Simulation summary

With DFT-PBEsol, we obtain for LaS<sub>2</sub>Tl in R3m a unit cell volume (hexagonal axes, 12 atoms) of 338.3 Å³. With DFT (r2SCAN), we obtain for PtPdAgZn in Pmmm a unit cell volume of 60.56 Å³ and a number of formula units Z of 1. Calculations on Hg<sub>3</sub>Mg<sub>2</sub>S<sub>4</sub>Te in R3m with DFT-PBEsol yield a unit cell volume (hexagonal axes, 30 atoms) of 784.9 Å³. With r2SCAN+rVV10, we obtain for Ag<sub>2</sub>CsS<sub>3</sub>SeV in Pna2<sub>1</sub> a unit cell volume of 856.3 Å³ and a number of atoms in the cell of 32. Calculations on CrNi<sub>6</sub>Pt in Fmmm with DFT-PBEsol yield a unit cell volume of 355.5 Å³, a number of atoms in the cell of 32 and a volume per atom of 11.11 Å³. With MACE-MPA-0+D3(BJ) (machine-learned potential), we obtain for Cd<sub>3</sub>Se<sub>2</sub>Te<sub>3</sub>Zn<sub>2</sub> in R3m a unit cell volume (hexagonal axes) of 898.2 Å³ and a number of atoms in the cell of 30. Calculations on F<sub>4</sub>HK<sub>5</sub> in R-3m with DFT (r2SCAN) yield a unit cell volume (hexagonal axes, Z = 3) of 580.4 Å³. Calculations on HgBeS2 in I-42d with HSE06+D3 yield a unit cell volume (16 atoms) of 293.8 Å³. Calculations on BeN<sub>2</sub>Sn in Pna2<sub>1</sub> with r2SCAN+rVV10 yield a unit cell volume of 173.9 Å³ and a number of formula units Z of 4. Calculations on C<sub>12</sub>H<sub>16</sub>Cl<sub>5</sub>N<sub>2</sub>Sb in P-1 with r2SCAN+rVV10 yield a unit cell volume (72 atoms) of 859.0 Å³. With MACE-MPA-0 (machine-learned potential), we obtain for Bi<sub>3</sub>CoCu in P6<sub>3</sub>mc a unit cell volume of 232.1 Å³ and a number of atoms in the cell of 10. With DFT (r2SCAN), we obtain for B<sub>2</sub>F<sub>2</sub>H<sub>10</sub>Sr<sub>3</sub> in C2/m a unit cell volume of 1499 Å³ and a number of formula units Z of 8. With PET-MAD-S 1.6 (machine-learned potential), we obtain for LaPd<sub>6</sub>Sb in P4/mmm a unit cell volume of 139.4 Å³ and a number of formula units Z of 1. Calculations on CuInSn in R-3m with DFT-PBEsol yield a unit cell volume (hexagonal axes) of 384.9 Å³ and a number of formula units Z of 6. With DFT-PBEsol, we obtain for Dy<sub>2</sub>IrRu<sub>3</sub>Si<sub>4</sub> in C222 a unit cell volume of 324.7 Å³ and a number of atoms in the cell of 20. With DFT (LDA), we obtain for B19 MoRh a unit cell volume (Z = 2) of 56.33 Å³. With r2SCAN+U+rVV10, we obtain for NaVI4 in P-1 a unit cell volume of 208.5 Å³, a number of formula units Z of 1 and a volume per atom of 34.75 Å³. Calculations on Mg<sub>4</sub>O<sub>8</sub>SiTi in F-43m with SCAN yield a unit cell volume (56 atoms) of 552.6 Å³ and a volume per atom of 9.867 Å³. Calculations on K2Nb2MoO9 in Cm with DFT (r2SCAN) yield a unit cell volume of 753.2 Å³ and a number of atoms in the cell of 56. With r2SCAN+rVV10, we obtain for Ag<sub>2</sub>LaSb<sub>2</sub> in Cmcm a unit cell volume (Z = 4) of 490.8 Å³ and a volume per atom of 24.54 Å³. With DFT (r2SCAN), we obtain for HfTaN2 in I41/amd a unit cell volume (Z = 4) of 177.2 Å³. Calculations on Al<sub>2</sub>As<sub>3</sub>In<sub>2</sub>P in Cmm2 with mBEEF yield a unit cell volume of 397.4 Å³ and a number of atoms in the cell of 16. With r2SCAN+SOC, we obtain for W4Mo5 in I4/mmm a unit cell volume of 283.7 Å³, a number of atoms in the cell of 18 and a volume per atom of 15.76 Å³. Calculations on C<sub>10</sub>H<sub>12</sub>Nd<sub>2</sub>O<sub>14</sub> in P-1 with r2SCAN+rVV10 yield a unit cell volume (38 atoms) of 369.0 Å³ and a volume per atom of 9.710 Å³.